Within r2SCAN with HSE06 band edges, interstitial O in Si2ON2 in Cmc21 (remark: further charges may be stable) is found to have a trap level Et − Ev (2-/0) of 2.98 eV and a trap depth Ec − Et (2-/0) of 3.63 eV.

V(Hf)-Ti(Hf) in hafnon (HfSiO4) was studied in r2SCAN (remark: Ti_Hf–v_Hf(-4) may not be converged; Ti_Hf–v_Hf(-5) may not be converged), where its trap level Et − Ev (5-/4-) equals 5.10 eV.

Within HSE06, a Ga(Ge) center in hexagonal-diamond Ge in P6_3/mmc is found to have a trap level Et − Ev (-/0) of 0.02 eV and a trap depth Ec − Et (-/0) of 0.37 eV. Experimentally, Ge (Fd-3m) has a defect level above the valence band of 0.011 eV (for Ga, shallow acceptor). Experimentally, Ge (diamond, Fd-3m) has a defect level above the valence band of 0.0108 eV (for Ga, acceptor, substitutional).

Within r2SCAN+rVV10 with HSE06 band edges, a F(Se) center in In4Se3 in Pnnm (4g (0.34, 0.42, 0)) is found to have a trap level Et − Ev (0/+) of 0.59 eV and a trap depth Ec − Et (0/+) of 0.00 eV.

Within DD-RSH-CAM, a F(O) center in cubic Dy2O3 (remark: further charges may be stable; 4f levels left out) is found to have a trap level Et − Ev (0/+) of 6.00 eV, a trap depth Ec − Et (0/+) of 0.91 eV, a trap level Et − Ev (-/0) of 6.65 eV and a trap depth Ec − Et (-/0) of 0.26 eV.

A Sr(Hf) center in ferroelectric orthorhombic HfO2 was studied in HSE06, where its trap level Et − Ev (2-/0) equals 1.18 eV and its trap depth Ec − Et (2-/0) equals 4.90 eV.

Within PBE0, V(Al)-Sc(Al) in wurtzite AlN (remark: Sc_Al–v_Al can rearrange into a lower defect) is found to have a trap level Et − Ev (0/+) of 1.32 eV, a trap level Et − Ev (-/0) of 2.16 eV, a trap level Et − Ev (2-/-) of 2.81 eV and a trap level Et − Ev (3-/2-) of 3.15 eV.

An Yb(Ta) center in amorphous O0.7143Ta0.2857 (site-to-site average) was studied in HSE06 (remark: this method failed its lab check; a learned potential made the glass; often metastable), where its trap level Et − Ev (3-/2-) equals 5.13 eV and its trap depth Ec − Et (3-/2-) equals -0.24 eV.

Within r2SCAN, a Cu(Hf) center in amorphous O0.625Al0.25Hf0.125 (site-to-site average) (remark: the same calculation in HSE06 failed its lab check; a learned potential made the glass) is found to have a trap level Et − Ev (-/0) of 0.43 eV, a trap level Et − Ev (2-/-) of 1.58 eV and a trap level Et − Ev (3-/2-) of 3.36 eV.

Hg vacancy in Hg3ZnS4 in P-43m was studied in r2SCAN+rVV10 with HSE06 band edges (remark: further charges may be stable), where its trap level Et − Ev (2+/4+) equals 0.28 eV, its trap depth Ec − Et (2+/4+) equals 0.77 eV, its trap level Et − Ev (2-/2+) equals 0.49 eV and its trap depth Ec − Et (2-/2+) equals 0.56 eV.

Within r2SCAN+rVV10 with HSE06 band edges, a La(Ca) center in Ca3In2As4 in Pnnm (4g (0.28, 0.2, 0)) is found to have a trap level Et − Ev (0/+) of 0.87 eV and a trap depth Ec − Et (0/+) of 0.01 eV.

Dy on Ca's site in Ca2Mg2GeSi in P4mm (site 1a at 0 0 0) was studied in r2SCAN with HSE06 band edges (remark: 4f levels left out), where its trap level Et − Ev (0/+) equals 0.48 eV and its trap depth Ec − Et (0/+) equals 0.01 eV.